Task: estimate the DFT (r2SCAN) result for Nb3VMo (space group C2/m).
Answer: net moment per formula unit 0.00 μB

Task: estimate the DFT (PBE) result for LaBiFe2O6 (space group R32, rhombohedral) (remark: another spin order may be lower).
Answer: net moment per formula unit 6.31 μB

Task: estimate the DFT (r2SCAN) result for Rh3CoRu4 (space group P2/m, monoclinic) (remark: another spin order may be lower).
Answer: net moment per formula unit 2.33 μB

Task: estimate the DFT (r2SCAN) result for Cs2NaVClF5 (space group I4mm) (remark: another spin order may be lower).
Answer: net moment per formula unit 2.0 μB